DFT results

r²SCAN predicts that SrIr₂As₂ in #154 has a band gap E_g neglecting spin-orbit coupling (r2SCAN) of 0.25 eV.
r²SCAN gives NaCaScBr₆ in #163 a band gap E_g neglecting spin-orbit coupling (r2SCAN) of 3.52 eV.
r²SCAN gives Ca5Ti2N6 in P-1 a band gap E_g neglecting spin-orbit coupling (r2SCAN) of 2.32 eV.